First-principles data

* RhCu$_2$Zn$_5$ (I4/mmm, No. 139): r2SCAN electric field gradient V$_{zz}$ at Rh 0.26 ×10²¹ V/m², quadrupole asymmetry parameter for rhodium 0.00, electric field gradient V$_{zz}$ at Cu 1.65 ×10²¹ V/m², quadrupole asymmetry parameter for copper 0.00, Cu quadrupolar coupling constant C$_Q$ (absolute value) 8.76 MHz, max. NQR freq. (Cu) 4.38 MHz
* EuCu$_4$P$_3$ (P4/mmm, No. 123): r2SCAN electric field gradient V$_{zz}$ at Eu 0.84 ×10²¹ V/m², quadrupole asymmetry parameter for europium 0.00, Eu quadrupolar coupling constant C$_Q$ (absolute value) 18.3 MHz, max. NQR freq. (Eu) 5.49 MHz, electric field gradient V$_{zz}$ at Cu 1.17 ×10²¹ V/m², quadrupole asymmetry parameter for copper 0.52
* VFeB$_3$ (Cmcm, No. 63): r2SCAN electric field gradient V$_{zz}$ at V 1.56 ×10²¹ V/m², quadrupole asymmetry parameter for vanadium 0.33, V quadrupolar coupling constant C$_Q$ (absolute value) 1.96 MHz, max. NQR freq. (V) 0.415 MHz, electric field gradient V$_{zz}$ at Fe -5.35 ×10²¹ V/m², quadrupole asymmetry parameter for iron 0.07
* YSc$_3$S$_4$ (Cmmm, No. 65): r2SCAN electric field gradient V$_{zz}$ at Y 0.24 ×10²¹ V/m², quadrupole asymmetry parameter for yttrium 0.71
* Y$_2$MnIr$_3$Ge$_4$ (P$\bar{4}$m2, No. 115): r2SCAN electric field gradient V$_{zz}$ at Y 3.52 ×10²¹ V/m², quadrupole asymmetry parameter for yttrium 0.08, electric field gradient V$_{zz}$ at Mn 1.18 ×10²¹ V/m², quadrupole asymmetry parameter for manganese 0.54, Mn quadrupolar coupling constant C$_Q$ (absolute value) 9.42 MHz, max. NQR freq. (Mn) 2.69 MHz
* ZnAl (R$\bar{3}$m, No. 166): r2SCAN electric field gradient V$_{zz}$ at Zn -2.23 ×10²¹ V/m², quadrupole asymmetry parameter for zinc 0.00, Zn quadrupolar coupling constant C$_Q$ (absolute value) 6.58 MHz, max. NQR freq. (Zn) 1.97 MHz, electric field gradient V$_{zz}$ at Al 0.27 ×10²¹ V/m², quadrupole asymmetry parameter for aluminum 0.00
* SrZnGaGe$_2$ (I$\bar{4}$m2, No. 119): r2SCAN electric field gradient V$_{zz}$ at Sr 0.74 ×10²¹ V/m², quadrupole asymmetry parameter for strontium 0.00, Sr quadrupolar coupling constant C$_Q$ (absolute value) 5.45 MHz, max. NQR freq. (Sr) 0.908 MHz, electric field gradient V$_{zz}$ at Zn -1.00 ×10²¹ V/m², quadrupole asymmetry parameter for zinc 0.00
* Cs$_2$Rb$_3$TlCl$_6$ (C2/m, No. 12): r2SCAN+rVV10 electric field gradient V$_{zz}$ at Cs -1.71 ×10²¹ V/m², quadrupole asymmetry parameter for cesium 0.98, Cs quadrupolar coupling constant C$_Q$ (absolute value) 0.142 MHz, max. NQR freq. (Cs) 0.027 MHz, electric field gradient V$_{zz}$ at Tl -1.75 ×10²¹ V/m², quadrupole asymmetry parameter for thallium 0.95
* Y$_2$RuPt$_3$Al$_4$ (P$\bar{4}$m2, No. 115): r2SCAN electric field gradient V$_{zz}$ at Y 1.54 ×10²¹ V/m², quadrupole asymmetry parameter for yttrium 0.45, electric field gradient V$_{zz}$ at Ru 8.99 ×10²¹ V/m², quadrupole asymmetry parameter for ruthenium 0.00, Ru quadrupolar coupling constant C$_Q$ (absolute value) 100 MHz, max. NQR freq. (Ru) 30.0 MHz
* La$_2$RuCuZn (P2$_1$/m, No. 11): r2SCAN electric field gradient V$_{zz}$ at Ru -13.7 ×10²¹ V/m², quadrupole asymmetry parameter for ruthenium 0.10, Ru quadrupolar coupling constant C$_Q$ (absolute value) 152 MHz, max. NQR freq. (Ru) 45.6 MHz, electric field gradient V$_{zz}$ at Cu -3.95 ×10²¹ V/m², quadrupole asymmetry parameter for copper 0.32
* Cs$_2$PbF$_5$ (Immm, No. 71): r2SCAN electric field gradient V$_{zz}$ at Cs 6.78 ×10²¹ V/m², quadrupole asymmetry parameter for cesium 0.05, Cs quadrupolar coupling constant C$_Q$ (absolute value) 0.563 MHz, max. NQR freq. (Cs) 0.121 MHz, electric field gradient V$_{zz}$ at Pb 16.1 ×10²¹ V/m², quadrupole asymmetry parameter for lead 0.30
* Hf$_4$ZnC$_2$N (R$\bar{3}$m, No. 166): r2SCAN electric field gradient V$_{zz}$ at N -0.79 ×10²¹ V/m², quadrupole asymmetry parameter for nitrogen 0.00, N quadrupolar coupling constant C$_Q$ (absolute value) 0.388 MHz, max. NQR freq. (N) 0.291 MHz